Calculated properties

cubic Sc2O3 (Ia-3), Al on Sc's site next to N on O's site by HSE (remark: Al_Sc–N_O(+5) can rearrange into a lower defect; the host may rearrange around Al_Sc–N_O(+5)) -> pairing energy (isolated defects minus complex) for Al(Sc)• + N(O)•••• -> (Al(Sc)-N(O))••••• 0.64 eV